Calculated properties

DFT-r2SCAN predicts that CaAl3 (space group R-3m, rhombohedral) has an E_form of -0.3 eV/atom.

r2SCAN+rVV10 predicts that KNa3Sr2Te2I4 (space group C2/m, monoclinic) has an E_form of -1.7 eV/atom.

DFT-r2SCAN gives LiMgAlSi3As6 (space group Cc) an E_form of -0.4 eV/atom.

r2SCAN+rVV10 predicts that PtIr2(NH3)10Cl10 (space group C2/m, monoclinic) has an E_form of -0.6 eV/atom.